Simulation summary

When the Cu_i defect in δ-WO3 (in the growth that favours it most) is calculated with r²SCAN with HSE06 band edges (remark: further charges may be stable), the formation energy with Fermi level at valence band top (charge +3) is -4.60 eV, the formation energy with Fermi level at valence band top (charge +2) is -3.87 eV and the formation energy with Fermi level at valence band top (charge +1) is -1.79 eV.

When the N_O defect in WBa2O3F4 [No. 9] (site 4a at 0.37 0.06 0.79, in the growth that favours it most) is calculated with r²SCAN with HSE06 band edges (remark: further charges may be stable), the formation energy with Fermi level at valence band top (charge +2) is -1.14 eV, the formation energy with Fermi level at valence band top (charge +1) is 0.70 eV, the formation energy with Fermi level at valence band top (charge 0) is 2.86 eV and the formation energy with Fermi level at valence band top (charge -1) is 5.07 eV.